First-principles data

crystal, method, remark, result
"P4_2/mnm iridium oxide (101)/Pm-3m PrHg (111) interface, lattice match 3", r2SCAN+rVV10, -, work of separation 5.13 J/m²; shortest distance across 2.23 Å; contact potential 2.67 eV
Pm-3m HfIr3 (100)/Fm-3m holmium nitride (100) interface, r2SCAN+rVV10, this method failed a lab check: work of separation, work of separation 2.31 J/m²
P-4m2 AlInAs2 (001) [zincblende (100)]/I4/mmm potassium uranate (001) interface, r2SCAN+rVV10, -, work of separation 0.60 J/m²; shortest distance across 2.22 Å; interface dipole 2.54 eV
C2/c Ta2O5(110) on I-42d MgGeAs2(101), r2SCAN+rVV10, -, work of separation 1.28 J/m²; shortest distance across 1.97 Å; interface dipole -0.73 eV
P-3m1 Ce2N2Se (01-11)/Fm-3m magnesium selenide (100) interface, r2SCAN+rVV10, -, work of separation 1.06 J/m²; shortest distance across 2.14 Å; interface dipole -0.259 eV
Pm-3m Sc3InN(110) on Fddd Sc2S3(001), r2SCAN+rVV10, this method failed a lab check: work of separation, work of separation 1.50 J/m²
"Pm-3m TiIr3 (110)/Pm-3m TaIr3 (110) interface, lattice match 3", r2SCAN+rVV10, -, work of separation 7.66 J/m²; shortest distance across 2.69 Å; contact potential 0.692 eV
P6_222 niobium disilicide (10-10)/Cmcm silver copper sulfide (010) interface, r2SCAN+rVV10, this method failed a lab check: work of separation, work of separation 1.99 J/m²
Cmcm scandium monogermanide (010)/F-43m aluminum arsenide (110) interface, r2SCAN+rVV10, this method failed a lab check: work of separation, work of separation 1.38 J/m²
Pbcn V2C(110) on P-4m2 InGaP2(100) [zincblende (110)], r2SCAN+rVV10, this method failed a lab check: work of separation, work of separation 4.02 J/m²
P4_2/nmc mercuric iodide (001)/Pnma calcium scandate (001) interface, r2SCAN+rVV10, -, work of separation 0.350 J/m²; shortest distance across 2.59 Å; interface dipole 0.0571 eV
interface between hafnium (0001) and calcium oxide (001) (rock salt structure), r2SCAN+rVV10, this method failed a lab check: a work of adhesion's change between two substrates, work of separation 1.09 J/m²; work of adhesion (at most twice the metal's surface energy) 1.09 J/m²; contact angle 120 degrees
Pmmn Cu3Al (001)/P-3m1 discandium carbide (01-11) interface, r2SCAN+rVV10, -, work of separation 2.52 J/m²; shortest distance across 2.05 Å; contact potential 1.67 eV
Fm-3m hafnium oxide (110)/Pbcn rhodium(III) oxide (001) interface, r2SCAN+rVV10, -, work of separation 2.51 J/m²; shortest distance across 2.00 Å; interface dipole -1.61 eV
Imm2 SrSi6N8(100) on Ibam Ba2ZnAs2(010), r2SCAN+rVV10, -, work of separation 1.66 J/m²; shortest distance across 2.41 Å; interface dipole 2.45 eV
P-6m2 tantalum nitride (11-20)/P6_3/mmc silver cobalt oxide (0001) interface, r2SCAN+rVV10, this method failed a lab check: work of separation, work of separation 2.74 J/m²